Simulation summary

BaSF (space group C2/m); r²SCAN; mean phonon frequency (Ba) 99 cm-1; mean phonon frequency (S) 201 cm-1; mean phonon frequency (F) 223 cm-1
CdHgZn6Se8 (space group Cm); r²SCAN; density 5.716 g/cm³; mean distance to the nearest neighbour 2.476 Å; lattice constant a 27.94 Å; lattice constant b 4.075 Å; lattice constant c 7.052 Å; β of the conventional cell 104.6 °